Calculated properties

## CdInPSe (R3m)
HSE06 results
calculated band gap: 1.36 eV

## CuIn (C2/m), lead-for-indium substitution (next to 6 Cu and 6 In), substituted fraction x = 1/15
r2SCAN results
density of states within about 0.4 eV of the Fermi level: 0.255 states/eV per atom

## PdPtAl2 (P21)
r2SCAN results
width of hyperbolic range: 0.00 eV
mean interband ε2 from 800 to 2500 nm: 29

## LiCdBO3 (P-6)
r2SCAN results
remark: without LO-TO splitting
top optical phonon: 1325 cm⁻¹

## GeSe (Cmcm)
LDA results
lowest optical phonon at the zone centre (negative if imaginary): 19.71 cm⁻¹

## GaAl4BN6 (Cm)
PET-MAD-S 1.6 (machine-learned potential) results
lowest optical phonon at the zone centre (negative if imaginary): -246.6 cm⁻¹

## Hg2Zn3STe4 (R3m)
PBEsol results
lowest optical phonon at the zone centre (negative if imaginary): 18.03 cm⁻¹

## TlInSe2 (R-3m), (10-14) surface
r2SCAN+rVV10 results
surface energy: 0.36 J/m²

## ScMgPdAl (F-43m)
r2SCAN results
mean Bader basin volume (Sc): 11.8 Å³
mean Bader basin volume (Mg): 6.2 Å³
mean Bader basin volume (Pd): 30.2 Å³
mean Bader basin volume (Al): 19.8 Å³

## orthorhombic-I HfO2
r2SCAN results
band gap's slope at 300 K (by vibrations at a fixed lattice): -0.65 meV/K
band gap's zero point shift (by vibrations at a fixed lattice): -491 meV
band gap's shift at 300 K (by vibrations at a fixed lattice): -595 meV

## BaZrIr (P4/nmm)
r2SCAN results
permittivity at 633 nm (ε1): 4.4
permittivity at 633 nm (ε2): 9.1

## Hf5Sn4 (P63/mcm)
r2SCAN results
percent change of axes for 1 percent of volume (a): 0.33
percent change of axes for 1 percent of volume (c): 0.33